First-principles data

Q: What does r2SCAN+rVV10 give for tetragonal Cs2NaTaTe4 (I-42m) (remark: with most of the surface rearranged)?
A: The elongation of the Wulff polyhedron is 1.12, the particle flatness (Wulff model) is 1, the dominant facet family's share of the equilibrium crystal shape (ECS) area is 52 %, the average surface energy γ_avg of the Wulff particle is 0.24 J m-2, the energy of formation of a 5 nm nanocrystal is -0.846 eV atom⁻¹ and the particle sphericity from the Wulff construction is 0.93.